DFT results

At the LAK level, titania [Pnma] (remark: doubtful: it includes the strain energy of another functional's geometry) shows a ΔE vs. anatase of 88.09 meV/atom.